Simulation summary

[r2SCAN meta-GGA] Ag3Ga2O6 (space group C2/m, no. 12): unit cell volume (66 atoms) = 819.7 Å³
[HSE06 hybrid DFT] Cs2LiLuF6 (space group P-3m1, no. 164): unit cell volume (Z = 1) = 200.0 Å³
[SOGGA] BaSiN2 (space group I-42d, no. 122): unit cell volume (Z = 4) = 226.1 Å³
[DFT (PBEsol)] Na4Li4HfSnO8 (space group P-1, no. 2) (remark: doubtful: it relaxed to a cell whose proportions differ from the given one's by over 8%): unit cell volume (Z = 1) = 214.0 Å³
[DFT (PBEsol)] HfTiNbSi6 (space group Imm2, no. 44): unit cell volume = 265.2 Å³, number of formula units Z = 2
[WC] RbBiS2 (space group R-3m): unit cell volume (hexagonal axes) = 336.5 Å³, number of atoms in the cell = 12
[AM05] Cs2TlCl5 (space group I4mm): unit cell volume (16 atoms) = 622.0 Å³, volume per atom = 38.87 Å³
[r²SCAN+rVV10] BiAlO3 (space group Cm, no. 8): unit cell volume (10 atoms) = 116.7 Å³
[PBE+D3(BJ)] tsumoite (BiTe): unit cell volume = 404.1 Å³, number of atoms in the cell = 12, volume per atom = 33.67 Å³
[HSE06 hybrid DFT] SrCoSi (space group P4/nmm, no. 129): unit cell volume (Z = 2) = 136.4 Å³
[r2SCAN meta-GGA] Rh3InGe2 (space group P63/mmc): unit cell volume (12 atoms) = 187.8 Å³
[PET-MAD-S 1.6 (machine-learned potential)] TiPdSi2 (space group P21/m, no. 11): unit cell volume = 119.4 Å³, number of atoms in the cell = 8
[DFT-LDA] AlAs (space group P42/mnm, no. 136): unit cell volume = 190.1 Å³, number of atoms in the cell = 8
[r2SCAN meta-GGA] TlCu6Pd25S14 (space group Cm, no. 8): unit cell volume = 1443 Å³, number of atoms in the cell = 92, volume per atom = 15.68 Å³
[r²SCAN+U] columbite-type NiV2O6: unit cell volume (36 atoms) = 354.2 Å³
[SevenNet-l3i5 (machine-learned potential)] Cs2AgYF6 (space group Fm-3m): unit cell volume (Z = 4) = 829.8 Å³
[PET-OMAD-S (machine-learned potential)] Al2BNAsP (space group Cm, no. 8): unit cell volume = 173.7 Å³, number of formula units Z = 2, volume per atom = 14.47 Å³
[DFT (PBEsol)] Fr2CuBr5 (space group P4/mmm): unit cell volume = 288.6 Å³, number of formula units Z = 1
[rVV10] mullite-type Bi2Fe4O9: unit cell volume (Z = 2) = 414.9 Å³, volume per atom = 13.83 Å³
[PET-OMAD-S (machine-learned potential)] MoGeSi (space group I4mm): unit cell volume (Z = 2) = 84.18 Å³
[DFT (PBEsol)] Co5Cu3 (space group R-3m): unit cell volume (hexagonal axes, Z = 3) = 257.7 Å³
[DFT (PBEsol)] SiO2 (space group P6322, no. 182): unit cell volume (Z = 4) = 183.1 Å³, volume per atom = 15.26 Å³
[r²SCAN+rVV10] Cs2La2S3 (space group P-3m1, no. 164): unit cell volume (7 atoms) = 256.2 Å³, volume per atom = 36.60 Å³
[r2SCAN meta-GGA] Na3Sc2TiS6 (space group C2/m, no. 12): unit cell volume = 471.6 Å³, number of formula units Z = 2, volume per atom = 19.65 Å³